Formula & Symmetry & System & Method & Result \\
\hline
monoclinic ZrO2 & P21/c & O vacancy & r²SCAN & transition level above valence band (+2/+1) 2.86 eV; transition level above valence band (+1/0) 3.33 eV; transition level above valence band (0/-1) 4.14 eV \\
K2LiEuCl6 & Fm-3m & - & r²SCAN+rVV10 & other spins edge below the valence band top 0.17 eV; other spins edge above the conduction band bottom 4.04 eV \\
SnAs$_{2}$Se$_{2}$Te$_{2}$ & R3m & - & rVV10 & volume 28.0 Å³/atom \\
C$_{6}$H$_{8}$N$_{2}$O$_{6}$ & P-1 & - & r²SCAN+rVV10 & bulk modulus 21 GPa \\